Calculated properties

Crystal, Symmetry, Method, Volume of the conventional unit cell [Å³], Number of formula units Z
Mo5Ta3, "P4mm, #99", PBEsol, 128.8, 1